## mercury(II) hexafluorosilicate (R$\bar{3}$), at the lattice parameters of HgGeF$_6$
PBE0 results
remark: without LO-TO splitting
highest optical phonon frequency at Γ: 685 cm-1

## orthorhombic Sc$_2$Se$_3$(001) on top of cubic ZnSe(110)
r2SCAN+rVV10 with HSE06 band edges results
VBO (Sc$_2$Se$_3$ − ZnSe): 0.23 eV
CBO (Sc$_2$Se$_3$ − ZnSe): -0.86 eV

## Sr$_2$Lu$_2$O$_5$ (Cmc2$_1$)
DFT-r2SCAN results
atomic volume: 15.0 Å^3/atom

## NaNdS$_2$ (R$\bar{3}$m), hole carriers
r2SCAN + spin-orbit coupling results
thermoelectric power (TEP) at 900 K with doping of 1e+18 per cubic centimetre: 793 μV K⁻¹
thermoelectric power (TEP) at 900 K with doping of 1e+19 per cubic centimetre: 595 μV K⁻¹
thermoelectric power (TEP) at 900 K with doping of 1e+20 per cubic centimetre: 397 μV K⁻¹
thermoelectric power (TEP) at 900 K with doping of 1e+21 per cubic centimetre: 209 μV K⁻¹

## BaHgO$_2$ (R$\bar{3}$m)
DFT-r2SCAN results
G-modulus: 10.8 GPa
elastic modulus (E): 30.2 GPa
negative ratio of transverse to axial strain: 0.40
mass density: 6.44 g/cm^3
bulk modulus B: 47.1 GPa
elastic anisotropy index Aᵁ: 5.6

## Mo$_3$W$_5$ (I$\bar{4}$m2)
BEEF-vdW results
atomic volume: 16.1 Å^3/atom

## CaMg$_3$ (P6$_3$/mmc)
DFT-r2SCAN results
resistivity–mean free path product along the worst axis: 17.0 ×10⁻¹⁶ Ω m²

## CuScO (P4/nmm)
DFT-r2SCAN results
net spin moment: 0.00 μ_B/atom

## ScRu$_2$RhGa$_4$ (R$\bar{3}$m), point defect Ge$_{Ga}$ (next to 6 Ga, 3 Rh, 4 Ru and 1 Sc), 1 out of 16
DFT-HSE06 results
remark: doubtful: it includes the strain energy of another functional's geometry
substitution energy: 0.43 eV

## tetragonal CoSn$_2$(110)/trigonal BaMg$_2$As$_2$(0001)
r2SCAN+rVV10 with HSE06 band edges results
remark: this method failed a lab check: a barrier's change between two metals on one substrate
n-SBH: 0.94 eV
p-SBH: 0.63 eV

## Y$_2$Ga$_3$Al$_3$ (R$\bar{3}$m)
DFT-r2SCAN results
density of states at the Fermi energy: 0.31 per eV per atom

## B$_6$PBi$_3$Sb$_2$ (P3m1)
GAM results
lowest optical-branch frequency at the BZ center (negative for an imaginary mode): 47.50 cm-1